crystal, symmetry, functional, remark, result
Zn3PtSr2, #166, r²SCAN, -, ρ 7.443 g cm⁻³; mean NN distance 2.959 Å; length of lattice vector a 5.582 Å; unit-cell parameter c 14.05 Å; average distance from the Zn site to its 6 nearest neighbors 2.808 Å
glassy 62.5SnO2-25Ga2O3-12.5MgO (mol%), -, r2SCAN+rVV10, a learned potential made the glass, mass density 5.934 g cm⁻³; Young's modulus 131.801 GPa; cation coordination number (mean) 5.377; average nearest-neighbor bond length 2.007 Å; energy of formation -1.943 eV/atom
AlPtLa, #187, r²SCAN, -, ρ 8.55 g cm⁻³; formation energy ΔE_cp relative to the most competing phases 92 meV atom⁻¹; atomisation energy per atom 5.43 eV/atom; DOS(E_F) 0.68 per eV per atom
amorphous Co67Fe21Hf12, -, r²SCAN, a learned potential made the glass, mass density 9.781 g cm⁻³; mean number of nearest neighbours 12.6; average nearest-neighbor bond length 2.600 Å; energy of formation -0.014 eV/atom
RuAu2Te3, #29, r2SCAN+rVV10, -, ρ 10.93 g cm⁻³; formation energy ΔE_cp relative to the most competing phases 158 meV atom⁻¹; atomisation energy per atom 3.71 eV/atom; DOS(E_F) 0.16 per eV per atom
glassy 76ZnO-15GeO2-9SiO2 (mol%), -, r2SCAN+rVV10, a learned potential made the glass, mass density 5.051 g cm⁻³; Young's modulus 84.357 GPa; cation coordination number (mean) 4.181; average nearest-neighbor bond length 1.919 Å; energy of formation -1.784 eV/atom
MnInF5, Pbam, r2SCAN+U, -, ρ 4.21 g cm⁻³; formation energy ΔE_cp relative to the most competing phases 95 meV atom⁻¹
BaBF5, #38, r²SCAN, -, ρ 4.20 g cm⁻³
Al2MnLi, #123, r²SCAN, -, ρ 3.31 g cm⁻³; DOS(E_F) 0.375 per eV per atom
Mg3Co2, P4132, r²SCAN, -, ρ 4.06 g cm⁻³; formation energy ΔE_cp relative to the most competing phases 100 meV atom⁻¹; atomisation energy per atom 2.82 eV/atom; DOS(E_F) 0.48 per eV per atom
glassy Ge22Sn12Te66, -, r2SCAN+rVV10, a learned potential made the glass, mass density 5.68 g cm⁻³
glassy Si0.71Ta0.29O1.481N0.442, -, a learned potential, -, mass density 4.015 g cm⁻³; number density 69.076 atoms/nm³; mean coordination number (CN) of cations 4.305